r²SCAN, from the optical spectrum predicts that LaIr in P63/mmc has a Drude plasma frequency of 3.32 eV. r²SCAN, from the optical spectrum gives δ-Ni₂Si a Drude plasma frequency of 4.42 eV. Experiment gives it a plasma energy of 2.4 eV (optical). r²SCAN, from the optical spectrum predicts that Mg₄Zr₁₂C₃N₁₃ in #166 has a Drude plasma frequency of 4.81 eV. r²SCAN, from the optical spectrum gives MgHf2N3 in P63/mmc a Drude plasma frequency of 3.90 eV. r²SCAN, from the optical spectrum predicts that YIn₂Sn in #123 has a Drude plasma frequency of 6.77 eV. r²SCAN, from the optical spectrum gives Zr₂ZnN in #194 a Drude plasma frequency of 3.81 eV. r²SCAN, from the optical spectrum gives Zr4Ta2C5 in C2/m a Drude plasma frequency of 3.76 eV.